Calculated properties

At the r²SCAN+U level, AgCoIrO6 (P-31c) shows a N(EF) including spin-orbit coupling of 0.48 per eV per atom.
At the DFT (r2SCAN) level, Ti3SnC (Cmcm) shows a reflectivity (450 nm) of 47 %, a reflectivity (550 nm) of 47 %, a reflectivity (633 nm) of 44 % and a reflectivity (650 nm) of 45 %.
At the r²SCAN+rVV10 level, amorphous Ti-Bi-O (cation ratio Ti:Bi = 90:10) (remark: a learned potential made the glass) shows a vibrational specific heat (harmonic, T = 100 K) of 0.213 kJ/(kg K), a vibrational specific heat (harmonic, T = 150 K) of 0.339 kJ/(kg K), a vibrational specific heat (harmonic, T = 200 K) of 0.440 kJ/(kg K), a vibrational specific heat (harmonic, T = 250 K) of 0.516 kJ/(kg K), a vibrational specific heat (harmonic, T = 300 K) of 0.572 kJ/(kg K) and a vibrational specific heat (harmonic, T = 400 K) of 0.644 kJ/(kg K).
According to DFT (r2SCAN), CsK2CoH6 (R-3) has a magnitude of the K quadrupole coupling constant of 0.765 MHz, a highest K NQR frequency of 0.382 MHz, a Vzz at the Co nucleus of -0.69 ×10²¹ V/m², a quadrupole asymmetry parameter for cobalt of 0.00, a magnitude of the Co quadrupole coupling constant of 6.99 MHz and a highest Co NQR frequency of 1.50 MHz.
According to DFT (r2SCAN), Co2PdP (Cmcm) has an interband ε2 at 0.5 eV of 42, an interband ε2 at 0.75 eV of 39, an interband ε2 at 1 eV of 35, an interband ε2 at 1.25 eV of 31, an interband ε2 at 1.5 eV of 28 and an interband ε2 at 2 eV of 21.
According to r²SCAN+rVV10, Y6SbTe3Se2 (C2/m) has an elastic constant C44 of 58.0 GPa, an elastic constant C55 of 58.0 GPa, an elastic constant C66 of 37.4 GPa, an elastic constant C15 of -26.9 GPa, an elastic constant C25 of 27.2 GPa and an elastic constant C35 of 0.3 GPa.
At the DFT (r2SCAN) level, YCuSn (P63mc) shows a Vzz at the Y nucleus of -1.54 ×10²¹ V/m², a quadrupole asymmetry parameter for yttrium of 0.00, a Vzz at the Cu nucleus of 0.46 ×10²¹ V/m², a quadrupole asymmetry parameter for copper of 0.00, a magnitude of the Cu quadrupole coupling constant of 2.47 MHz and a highest Cu NQR frequency of 1.23 MHz.
According to HISS, In4AlP3N2 (Cm) has a calculated bandgap energy of 0.7 eV.
At the DFT (r2SCAN) level, Co4In (I4/m) shows an interband ε2 at 3 eV of 10 and an interband ε2 at 5 eV of 6.2.
At the DFT (r2SCAN) level, WFeGe (F-43m) shows a calculated minimum direct band gap of 1.17 eV and a calculated Eg (with SOC) of 0.37 eV.
At the DFT (r2SCAN) level, IrIn3Sn (C2/m) shows an average partial charge on iridium by Bader partitioning of -1.37 e, an average partial charge on indium by Bader partitioning of 0.38 e and an average partial charge on tin by Bader partitioning of 0.24 e.
At the DFT (r2SCAN) level, the (11-20) surface plane of Y6MoO12 (R-3) (Y-terminated, with O beneath, from the bulk band edges) shows a surface EA of 1.6 eV.
At the r²SCAN + spin-orbit coupling level, Ag3Fe(CN)6 (P-31m) shows an orbital contribution to the Ag magnetic moment with spins oriented along [1 0 0.05] of 0.002 μ_B, an orbital contribution to the Fe magnetic moment with spins oriented along [1 0 0.05] of 0.002 μ_B, a μ_orb of Ag (spins ∥ [120]) of 0.004 μ_B and a μ_orb of Fe (spins ∥ [120]) of 0.032 μ_B.
At the DFT (r2SCAN) level, the point defect In_{Pb} in Rb2CdPb (Cmcm) (1 in 8) (remark: doubtful: the result may have an error that comes from the set-up or the analysis) shows a largest local magnetic moment (spin contribution) of 0.135 μ_B.
According to r²SCAN+rVV10 with HSE06's edges, Nb3N2 (P6322) has a r2SCAN+rVV10 n-type SBH with GaN(10−10) using band edges from HSE06 of 1.26 eV and a ΦBp at the GaN(10−10) interface (r2SCAN+rVV10, HSE06 band edges) of 1.98 eV.
According to r²SCAN+rVV10, MnV2Te6 (C2/m) has an unscreened plasma frequency of 1.96 eV, a r.m.s. Fermi speed of 2.92 ×10⁵ m/s, a ρ0 × λ of 46.0 ×10⁻¹⁶ Ω m², a minimum plasma frequency of 1.39 eV, a maximum plasma energy ħω_p of 2.47 eV and a resistivity scaling figure of merit ρλ for the best axis of 27.6 ×10⁻¹⁶ Ω m².
According to hybrid DFT (HSE06), pyroxene-type BiGaO3 has a smallest HSE06 direct gap between the first and second conduction bands near the band edge (up to 5 eV) of 1.45 eV.
According to r²SCAN+rVV10, a film of Mo2C (010) on hexagonal GaN (10-10) has a d_min (film–substrate) of 2.00 Å and an interface dipole barrier of 0.35 eV.
At the r²SCAN + spin-orbit coupling level, electrons in PtP2O6F2 (P-3) (remark: The electrons are so heavy that they may hop rather than move in bands, which the calculation assumes) shows a Seebeck coefficient S at T = 900 K and doping concentration 1e+18 cm⁻³ of -892 μV K⁻¹, a Seebeck coefficient S at T = 900 K and doping concentration 1e+19 cm⁻³ of -693 μV K⁻¹, a Seebeck coefficient S at T = 900 K and doping concentration 1e+20 cm⁻³ of -494 μV K⁻¹ and a Seebeck coefficient S at T = 900 K and doping concentration 1e+21 cm⁻³ of -295 μV K⁻¹.
At the hybrid DFT (HSE06) level, TiCuZnAl (Pmmm) (on the lattice of TiAuZnAl) shows a D(E) averaged from about 0.2 eV below to about 0.2 eV above EF of 0.617 states/eV per atom and a Fermi velocity averaged over the Fermi surface of 4.118 10⁵ m/s.
At the hybrid DFT (HSE06) level, KRuV2O8 (C2/m) shows a calculated minimum direct band gap of 2.25 eV.
At the r²SCAN+U level, Tl2NiRh3F12 (R-3m) shows a 4d-projected electron count per Rh site in the occupied bands of 7.2, a rhodium 4d band centre (filled states only, Fermi level at zero) of -2.95 eV, a 2p-projected electron count per F site in the occupied bands of 5.6 and a fluorine 2p band centre (filled states only, Fermi level at zero) of -6.22 eV.
At the hybrid DFT (HSE06) level, AgMgBeAlTe4 (I-4) shows a calculated bandgap energy of 2.7 eV.
At the r²SCAN + spin-orbit coupling level, holes in ZnGeN2 (P21/c) shows a Seebeck coefficient S at T = 900 K and doping concentration 1e+18 cm⁻³ of 776 μV K⁻¹, a Seebeck coefficient S at T = 900 K and doping concentration 1e+19 cm⁻³ of 578 μV K⁻¹, a Seebeck coefficient S at T = 900 K and doping concentration 1e+20 cm⁻³ of 380 μV K⁻¹ and a Seebeck coefficient S at T = 900 K and doping concentration 1e+21 cm⁻³ of 193 μV K⁻¹.